[r²SCAN+rVV10] perovskite KNiF3: spin contribution to the Ni magnetic moment = 1.68 μ_B; vs lab value: ordered moment 1.9 μB (perovskite, for Ni, neutron diffraction)